## CaF2-type NiSi2, under +1.5% shear between [001] and [110]
PBEsol results
remark: without LO-TO splitting
highest Γ-point phonon frequency: 336 1/cm

## Ba2OsO4 (I4/mmm)
r²SCAN+rVV10 results
magnetic moment per atom: 0.00 Bohr magnetons per atom

## NaLiHg2As2 (P-3m1), temperature: 300
a constant relaxation time in r²SCAN with spin-orbit coupling results
intrinsic (undoped) thermoelectric power at 300 K: -31 uV/K

## BaZn2 (Imma)
r²SCAN+rVV10, for the best-conducting or the mean polarisation results
lowest plasmon energy ħω_p (highest-conductivity or averaged polarization): 10.20 eV